Calculated properties

1. Ti7Ru6Os3Sb4 (R-3m): r2SCAN unit-cell volume (hexagonal axes) 969.6 Å³, number of atoms in the cell 60
2. Yb2FeH6 (Fm-3m): PET-OMat-S (machine-learned potential) unit-cell volume (36 atoms) 310.4 Å³, volume per atom 8.622 Å³
3. NbCo3Si2 (P4/mmm): PBEsol unit-cell volume 68.18 Å³, number of atoms in the cell 6
4. PdNi8 (I4/mmm): PBEsol unit-cell volume 196.3 Å³, number of formula units Z 2, volume per atom 10.91 Å³
5. barium cuprate (BaCuO2) (Cmcm): r2SCAN unit-cell volume (Z = 4) 263.6 Å³, volume per atom 16.48 Å³
6. Zn4Se3Te (Cm): HSE06 unit-cell volume (16 atoms) 393.6 Å³
7. La4GeSi3 (Cm): r2SCAN unit-cell volume 417.4 Å³, number of formula units Z 2
8. Al5P4As (Imm2): WC unit-cell volume 423.5 Å³, number of formula units Z 2, volume per atom 21.17 Å³
9. LaCuIn5 (P4/mmm): r2SCAN unit-cell volume (7 atoms) 171.6 Å³
10. NbWS2Se2 (Pm): r2SCAN+rVV10 unit-cell volume 120.7 Å³, number of atoms in the cell 6, volume per atom 20.11 Å³
11. RaNiBr6 (R-3m): optB86b-vdW unit-cell volume (hexagonal axes, 24 atoms) 686.7 Å³, volume per atom 28.61 Å³
12. La3Al (Pm-3m): AM05 unit-cell volume 117.4 Å³, number of atoms in the cell 4, volume per atom 29.34 Å³